Computed values

## CaFe2O4-type SrIn2O4, H interstitial (H(i))
DD-RSH-CAM results
(0/+) donor level above the valence band: 4.57 eV
(0/+) donor level below the conduction band: 0.02 eV

## Mo4 O16 Rb4 Th1 (C2/c, monoclinic), Th on the Rb site (Th(Rb)), site 8f at 0.11 0.25 0.21
DD-RSH-CAM results
(+/3+) transition level above the valence band: 4.78 eV
(+/3+) transition level below the conduction band: 2.47 eV

## ordered ZnSe0.8S0.2 (R3m, rhombohedral), vacancy on the S sublattice (V(S))
HSE06 results
remark: further charges may be stable
(0/2+) transition level above the valence band: 1.36 eV
(0/2+) transition level below the conduction band: 1.09 eV
(2−/0) transition level above the valence band: 2.43 eV
(2−/0) transition level below the conduction band: 0.03 eV

## β-Si3N4, As interstitial (As(i))
HSE06 results
remark: further charges may be stable
(−/0) acceptor level above the valence band: 3.34 eV
(−/0) acceptor level below the conduction band: 2.43 eV
(3−/−) transition level above the valence band: 4.47 eV
(3−/−) transition level below the conduction band: 1.30 eV

## BaAl4O7 (Pmn21), interstitial O
r2SCAN with HSE06 band edges results
remark: further charges may be stable
(0/+) donor level above the valence band: 0.97 eV
(0/+) donor level below the conduction band: 5.09 eV
(−/0) acceptor level above the valence band: 2.52 eV
(−/0) acceptor level below the conduction band: 3.54 eV
(2−/−) double acceptor level above the valence band: 2.71 eV
(2−/−) double acceptor level below the conduction band: 3.35 eV

## Ba2 O1 Te1 (P4/nmm, tetragonal), substitutional F impurity at the O site (F(O))
HSE06 results
(0/+) donor level above the valence band: 2.58 eV
(0/+) donor level below the conduction band: 0.02 eV

## Ba1 Pt2 S3 (P41212, tetragonal), substitutional La impurity at the Ba site (La(Ba))
HSE06 results
(0/+) donor level above the valence band: 2.02 eV
(0/+) donor level below the conduction band: 0.05 eV

## cubic Y2O3 (Ia-3), Ge on Y's site next to a vacancy of Y
HSE06 results
remark: Ge_Y–v_Y(-4) may not be converged
(4−/2−) transition level above the valence band: 4.53 eV
(4−/2−) transition level below the conduction band: 1.13 eV

## Ga1 La1 O4 Sr1 (I4mm, tetragonal), vacancy on the Ga sublattice (V(Ga))
r2SCAN with HSE06 band edges results
(3−/2−) triple acceptor level above the valence band: 1.92 eV
(3−/2−) triple acceptor level below the conduction band: 2.87 eV

## w-AlN, vacancy-H pair (V(N)–H(i))
HSE06 results
(−/0) acceptor level above the valence band: 4.76 eV
(−/0) acceptor level below the conduction band: 0.84 eV
(2−/−) double acceptor level above the valence band: 5.27 eV
(2−/−) double acceptor level below the conduction band: 0.33 eV

## As1 Ru1 Te1 (P21/c, monoclinic), vacancy on the Te sublattice (V(Te))
r2SCAN with HSE06 band edges results
remark: further charges may be stable
(0/+) donor level above the valence band: 0.77 eV
(0/+) donor level below the conduction band: 0.87 eV

## wurtzite GaN, B-F pair (B(Ga)–F(N))
r2SCAN results
(0/2+) transition level above the valence band: 2.14 eV

## Al4 O7 Sr1 (C2/c, monoclinic), Al interstitial (Al(i))
HSE06 results
(+/3+) transition level above the valence band: 3.52 eV
(+/3+) transition level below the conduction band: 2.03 eV

## α-Al2O3 (R-3c, rhombohedral), substitutional La impurity at the Al site (La(Al))
r2SCAN results
(+/2+) double donor level above the valence band: -0.15 eV
(0/+) donor level above the valence band: 0.30 eV

## La3 O6 Y1 (R-3, rhombohedral), substitutional Mg impurity at the La site (Mg(La))
r2SCAN with HSE06 band edges results
(+/2+) double donor level above the valence band: 0.87 eV
(+/2+) double donor level below the conduction band: 4.51 eV
(0/+) donor level above the valence band: 1.00 eV
(0/+) donor level below the conduction band: 4.38 eV
(−/0) acceptor level above the valence band: 1.15 eV
(−/0) acceptor level below the conduction band: 4.24 eV

## ordered Ba0.75Sr0.25O (Cmmm, orthorhombic), vacancy on the Sr sublattice (V(Sr))
r2SCAN with HSE06 band edges results
remark: further charges may be stable
(2−/−) double acceptor level above the valence band: 0.92 eV
(2−/−) double acceptor level below the conduction band: 2.47 eV

## 1:2 ordered perovskite Ba3MgTa2O9, substitutional N impurity at the O site (N(O)), site 3e at 0.5 0 0
DD-RSH-CAM results
remark: further charges may be stable
(+/2+) double donor level above the valence band: 2.28 eV
(+/2+) double donor level below the conduction band: 3.82 eV
(0/+) donor level above the valence band: 2.35 eV
(0/+) donor level below the conduction band: 3.75 eV

## gamma-Sr2GeSe4, substitutional Ni impurity at the Ge site (Ni(Ge))
r2SCAN+rVV10 with HSE06 band edges results
(2−/−) double acceptor level above the valence band: 1.87 eV
(2−/−) double acceptor level below the conduction band: 0.83 eV

## SbAsSe₃ (Pnma), Sm atom occupying a Sb lattice site
r2SCAN+rVV10 with HSE06 band edges results
remark: further charges may be stable; 4f levels left out
(0/2+) transition level above the valence band: 0.06 eV
(0/2+) transition level below the conduction band: 0.87 eV
(2−/0) transition level above the valence band: 0.84 eV
(2−/0) transition level below the conduction band: 0.10 eV

## ordered CdGe0.5Si0.5P2 (I-4, tetragonal), vacancy on the P sublattice (V(P))
DD-RSH-CAM results
remark: further charges may be stable
(+/3+) transition level above the valence band: 0.06 eV
(+/3+) transition level below the conduction band: 2.03 eV
(0/+) donor level above the valence band: 0.85 eV
(0/+) donor level below the conduction band: 1.24 eV
(−/0) acceptor level above the valence band: 0.88 eV
(−/0) acceptor level below the conduction band: 1.21 eV

## As4 Cu6 S12 Zn3 (R3, rhombohedral), H interstitial (H(i))
HSE06 results
(−/+) transition level above the valence band: 0.69 eV
(−/+) transition level below the conduction band: 0.94 eV

## CaAgSbTe3 (P21/m), Sb vacancy
r2SCAN+rVV10 with HSE06 band edges results
remark: further charges may be stable
(3−/+) transition level above the valence band: 0.13 eV
(3−/+) transition level below the conduction band: 1.09 eV

## Cu1 Pt2 S4 (P2/m, monoclinic), substitutional N impurity at the S site (N(S)), site 4o at 0.28 0.27 0.23
HSE06 results
(−/0) acceptor level above the valence band: 0.19 eV
(−/0) acceptor level below the conduction band: 0.71 eV

## Hf2 N2 S1 (P-3m1, trigonal), substitutional Fe impurity at the Hf site (Fe(Hf))
HSE06 results
remark: further charges may be stable
(2−/−) double acceptor level above the valence band: 1.35 eV
(2−/−) double acceptor level below the conduction band: 0.41 eV